First-principles data

PBEsol, harmonic, at constant volume gives Ni5MnAs [P4/mmm] a harmonic heat capacity at 298 K by PBEsol of 160.3 J/(mol K).

PBEsol, harmonic, at constant volume gives ScBr (scandium monobromide) [R-3m] a harmonic heat capacity at 298 K by PBEsol of 47.6 J/(mol K).

PBEsol, harmonic, at constant volume predicts that Zn3BeTe4 [P-43m] (element: Te) has a harmonic heat capacity at 298 K by PBEsol of 186.4 J/(mol K).

PBEsol, harmonic, at constant volume gives LuNbC2 [R-3m] a harmonic heat capacity at 298 K by PBEsol of 75.6 J/(mol K).